DFT (r2SCAN) run on FeCoSn2 (space group P2/m) finished: 3d-projected local density of states at the Fermi level per eV per iron atom = 0.51, 3d-projected local density of states at the Fermi level per eV per cobalt atom = 0.53, 5s-projected local density of states at the Fermi level per eV per tin atom = 0.023, 5p-projected local density of states at the Fermi level per eV per tin atom = 0.17
HSE06 + SOC run on CaSc2S4 (space group Pnma), electrons in the conduction band finished: peak τ-scaled power factor σS²/τ at room temperature = 4.2 ×10¹⁰ W/(m K² s), peak τ-scaled power factor σS²/τ at 600 K = 14 ×10¹⁰ W/(m K² s), peak τ-scaled power factor σS²/τ at 900 K = 26 ×10¹⁰ W/(m K² s)
hybrid DFT (HSE06) run on Tl2HgMnCl6 (space group C2/m) finished: theoretical band gap = 2.37 eV
DFT (r2SCAN) run on BaPd8P2 (space group C2/m) finished: atomic volume = 16.7 Å^3/atom
r2SCAN with HSE06 band edges run on Mg2Pt3O8 (space group C2/m), H_i defect finished: charge-state transition level (0/+) referenced to the VBM = 2.01 eV, charge-state transition level (0/+) under the CBM = 1.03 eV, charge-state transition level (-/0) referenced to the VBM = 2.43 eV, charge-state transition level (-/0) under the CBM = 0.61 eV
DFT (r2SCAN) run on LaAuAl3 (space group I4mm) finished: ⟨V_Bader⟩(La) = 22.9 Å³, ⟨V_Bader⟩(Au) = 35.6 Å³, ⟨V_Bader⟩(Al) = 15.2 Å³
SevenNet-l3i5 (machine-learned potential) run on Cs3AgTe (space group P63/m) finished: min. optical phonon freq. at Γ (imag. as negative) = -25.22 cm^-1
DFT (r2SCAN) run on SrIrAs2 (space group Cmcm) finished: unscreened intraband plasma energy = 4.13 eV, minimum unscreened plasma energy over polarizations = 2.56 eV, lowest plasmon energy = 16.52 eV, solar absorptance of an opaque sample = 46 %, daylight transmission at 10 nm thickness = 38 %, width of the hyperbolic frequency range = 0.00 eV
r2SCAN+rVV10 run on Tl2U2SnSe6 (space group C2/m) finished: number of electrons in occupied 5s states per Sn atom = 1.9, EF-referenced center of mass of the occupied Sn 5s partial DOS = -5.71 eV, number of electrons in occupied 5p states per Sn atom = 1.6, number of electrons in occupied 4p states per Se atom = 4.4, EF-referenced center of mass of the occupied Se 4p partial DOS = -2.86 eV
r2SCAN+rVV10 with HSE06 band edges run on monolayer molybdenum diselenide/tantalum disulfide interface (remark: this method failed a lab check: a barrier's change between two contacts, against spectra) finished: Schottky barrier to the conduction band = 1.76 eV, Schottky barrier to the valence band = 0.0444 eV
DFT-PBEsol run on arsenopyrite-type iridium pernitride, -0.75% equibiaxial strain in (100) (remark: doubtful: two programs disagree under PBEsol) finished: strain energy = 3.262 meV per atom
DFT (r2SCAN) run on W3Rh5 (space group Cmmm) finished: avg. Bader charge (W) = 0.82 e, avg. Bader charge (Rh) = -0.49 e
hybrid DFT (HSE06) run on La2CoIn8 (space group P4/mmm) finished: atomic volume = 24.6 Å^3/atom
DFT (r2SCAN) run on NiCu4Zn4 (space group I4/mmm) finished: single-crystal elastic constant C11 = 222 GPa, single-crystal elastic constant C12 = 72.6 GPa, single-crystal elastic constant C13 = 135 GPa, single-crystal elastic constant C33 = 164 GPa, single-crystal elastic constant C44 = 86.5 GPa, single-crystal elastic constant C66 = 18.8 GPa
hybrid DFT (HSE06) run on Ag6TeO8 (space group R-3), neutral O vacancy (next to 1 O), 30-atom cell, from the pure elements (remark: doubtful: it includes the strain energy of another functional's geometry) finished: defect formation enthalpy ΔHf = -0.19 eV
r2SCAN with HSE06 band edges run on La(CN2)Cl (space group P21/m), S_N defect, Wyckoff position 2e at (0.12, 0.25, 0.88), chemical potentials fixed by the host's decomposition products finished: formation energy (EF = Eg/2) = 3.26 eV